{"formula": "Pd₂CuZn₃", "sg": "P4/mmm, No. 123", "xc": "r²SCAN", "dimensionless electron–phonon coupling (EPC) strength λ": 0.25, "Σλ_ν/λ for the three lowest phonon branches (ν = 1–3) [%]": 41, "superconducting Tc [K]": 0.00, "superconducting critical temperature Tc (anisotropic calculation) [K]": 0.00, "renormalized Sommerfeld coefficient γ0(1 + λep) [mJ/(K² mol of formula units)]": 4.3, "electronic density of states N(EF) for both spin directions [per eV per atom]": 0.24}